Within r²SCAN, monoclinic Ag2CO3 is found to have a distance to the next valence band of 0.92 eV.
Within r2SCAN+rVV10, KNaCd2Br6 (#146) is found to have a distance to the next valence band of 0.00 eV.
Within r2SCAN+rVV10, Rb2Sr2US6 (#12) is found to have a distance to the next valence band of 0.20 eV.
Within r²SCAN, SmTiO3Cl (C2/m) is found to have a distance to the next valence band of 0.02 eV.